We ran r2SCAN+rVV10 on K4CuP2S8 (P-1) (remark: other calculations of this phase find no net moment) and found that its magnetic moment is 1.00 μB per formula unit.

We ran DFT-PBEsol on Fe2Ru4MgGa (P4/mmm) (remark: another spin order may be lower) and found that its total magnetic moment is 5.39 μB per formula unit.

When GaInCu2Se4 (I-42m, No. 121) is calculated with DFT (r2SCAN), the magnetic moment is 0.00 μB per formula unit.

When CoUP2 (P4/nmm, No. 129) is calculated with DFT (r2SCAN), the total magnetic moment is 2.62 μB per formula unit.

We ran rev-vdW-DF2 on zircon-type VCeO4 and found that its magnetic moment is 1.00 μB/formula unit.

When TaCoGa8 (Pm-3m) is calculated with DFT (r2SCAN), the total spin moment is 0.00 μB/formula unit.

We ran DFT (r2SCAN) on YSeBr (Pmmn, No. 59) and found that its net moment m per formula unit is 0.00 Bohr magnetons.

When Li2ReBr6 (P-31m) is calculated with hybrid DFT (HSE06) (remark: not the ground state), the magnetic moment per formula unit is 3.00 μB.

When NdMn6SiGe5 (P-6m2) is calculated with DFT-PBE (remark: another spin order may be lower), the magnetic moment is 14.22 μB per formula unit.

We ran BEEF-vdW on Co4Ag (I4/m, No. 87) (remark: another spin order may be lower) and found that its total spin moment is 6.58 μB per formula unit.

We ran DFT-PBEsol on AlCoFe6 (P4/mmm, No. 123) and found that its total magnetic moment is 15.19 μB/formula unit.

We ran DFT-PBEsol on CoTiGe (P-62m, No. 189) and found that its total magnetic moment is 0.12 μB per formula unit.

We ran DFT-PBEsol on InCr2Sc6S3 (C2/m, No. 12) (remark: not the ground state) and found that its net moment is 7.83 μB/formula unit.

We ran DFT (r2SCAN) on ZnPd2Hf (Fm-3m, No. 225) and found that its total spin moment is 0.00 μB/formula unit.

When Fe2NiPd2Pt3 (Pmmm) is calculated with DFT (r2SCAN), the net moment is 9.66 μB/formula unit.

When Os5NiNb2 (P4/mmm, No. 123) is calculated with DFT (r2SCAN), the magnetic moment is 0.00 μB/formula unit.